Compound, Symmetry, Functional, Remark, Result
L12 MnNi3, Pm-3m, DFT (r2SCAN), "metallic, and in good metals electrons carry most of the heat", "electronic thermal conductivity at 300 K from the Wiedemann–Franz law (PBEsol) 130 W/(m·K); B/G 1.89; speed of sound (longitudinal) 6.14 km/s; vt 3.42 km/s; average elastic wave velocity vm 3.81 km/s; TD 507 K; κph,min 1.4 W/(m·K)"
BiHg3SeS3Br, "Pm, #6", r2SCAN+rVV10, -, net magnetic moment μ 0.0 μB/atom